First-principles data

At the SevenNet-l3i5 (machine-learned potential) level, OsO2 in P42/mnm shows a volume of the unit cell of 65.81 Å³ and a number of formula units Z of 2.